Calculated properties

monoclinic Al$_{2}$GaCu$_{3}$Se$_{6}$ (C2, no. 5), H interstitial defect (H$_{\mathrm{i}}$), at the allowed chemical potentials that minimize its formation energy by r²SCAN with HSE06 band edges → ΔE$_{f}$(q = +1) with the Fermi energy at the VBM 1.09 eV, ΔE$_{f}$(q = -1) with the Fermi energy at the VBM 3.06 eV
Rb2ScTe3O12 (R-3m) by DFT-r2SCAN → NN Te–O separation 1.86 angstrom, NN Sc–O separation 2.08 angstrom, NN Rb–O separation 3.10 angstrom
RbSmS2 (R-3m), at 600 K by r²SCAN+rVV10 → median mean free path of heat-carrying phonons 12 nm, median group speed of heat-conducting phonon modes 2.1 km s⁻¹, median phonon lifetime (heat-carrying modes) 5.5 ps
tetragonal Be$_{2}$Y$_{2}$GeO$_{7}$ (P$\bar{4}$2$_{1}$m, no. 113) by DFT-r2SCAN (remark: signs depend on the cell's orientation) → piezoelectric charge constant (d$_{14}$) 3.0 pC/N, piezoelectric charge constant (d$_{36}$) 1.9 pC/N
tetragonal AlIn$_{4}$Ag$_{3}$Ba$_{2}$ (P$\bar{4}$m2, no. 115) by DFT-r2SCAN → bare Drude plasma energy 4.45 eV, smallest principal Drude plasma energy ħω_p 3.34 eV, energy of the lowest plasmon mode 10.26 eV, LSPR quality factor −ε′/ε″ (λ = 633 nm) 0.69, solar-weighted absorptance of an optically thick sample 37 %, visible transmittance T$_{vis}$ at a film thickness of 10 nm 36 %
orthorhombic UBiLiS$_{4}$ (Imma, no. 74) by r²SCAN+rVV10 → number of electrons in occupied 3p states per S atom 4.6, mean energy of the filled sulfur 3p states measured from the valence band edge -3.00 eV
trigonal Ag$_{3}$O (P$\bar{3}$1m, no. 162) by DFT-r2SCAN → rms atomic displacement of silver per Cartesian direction at 0 K 0.042 angstrom, rms atomic displacement of oxygen per Cartesian direction at 0 K 0.064 angstrom
hexagonal GaFe$_{3}$Ta$_{2}$(10$\bar{1}$0) (P6$_{3}$/mmc, no. 194) by DFT-r2SCAN → γ$_{surf}$ 2.7 J m⁻²
Mg2Cd3S3Se2 (Imm2), +0.5% uniaxial strain along [001] by DFT-PBEsol → m$_{h}$* (harmonic average over directions) 0.429 m_0, strain energy E$_{s}$ 0.041 meV atom⁻¹, σ$_{uniaxial}$ (tensile > 0) 0.121 GPa
cubic Ir$_{2}$Sr$_{2}$O$_{7}$ (Fd$\bar{3}$m, no. 227) by DFT-r2SCAN → ε$_{2}$ at 3 eV excluding the intraband (Drude) term 2.5, ε$_{2}$ at 5 eV excluding the intraband (Drude) term 3.2
C49 ZrSi$_{2}$(010)/monoclinic ScTaO$_{4}$(110) stack by r²SCAN+rVV10 with HSE06 band edges (remark: this method failed a lab check: a barrier's change between two metals on one substrate) → n-SBH 1.17 eV, p-SBH 4.62 eV
tetragonal CoFe$_{6}$Ge (P4/mmm, no. 123) by DFT-r2SCAN → optical reflectivity R at 450 nm 53 %, optical reflectivity R at 550 nm 55 %, optical reflectivity R at 633 nm 56 %, optical reflectivity R at 650 nm 56 %
hexagonal SnBaGe$_{3}$O$_{9}$ (P$\bar{6}$c2, no. 188), hole transport by HSE06+SOC → largest ratio of power factor to scattering time at 300 K 10 ×10¹⁰ W/(m K² s), largest ratio of power factor to scattering time at 600 K 13 ×10¹⁰ W/(m K² s), largest ratio of power factor to scattering time at 900 K 13 ×10¹⁰ W/(m K² s)
monoclinic Ba2Cu2STeSe (Cm, monoclinic) by MS2 (remark: doubtful: it includes the strain energy of another functional's geometry) → formation energy -1.2 eV/atom
vertical CdPSe$_{3}$/PtTeSe heterostructure of monolayers by HSE06 with r²SCAN's spin-orbit shift → calculated bandgap of PtTeSe 1.131 eV, calculated bandgap of CdPSe$_{3}$ 2.368 eV
Cu2InAlSe3S (P1), (010) surface, ending in Se over In, from the bulk band edges by DFT-HSE06 → surface ionization potential (IP) 5.8 eV